First-principles data

FeCoNi4 in Pmm2; PBEsol; unit cell volume (Z = 1) 63.09 Å³; volume per atom 10.52 Å³
orthorhombic lithium magnesium osmium hydride LiMg2OsH5 in Cmc21, no. 36; r2SCAN; unit cell volume (Z = 4) 418.7 Å³
trigonal zirconium tantalum carbide Zr3TaC2 in P-3m1, no. 164; MACE-MPA-0 (machine-learned potential); cell volume (12 atoms) 194.2 Å³; volume per atom 16.18 Å³
tetragonal ordered Ga0.5Al0.5P in P-4m2, no. 115; WC; volume of the unit cell 82.20 Å³; number of atoms in the cell 4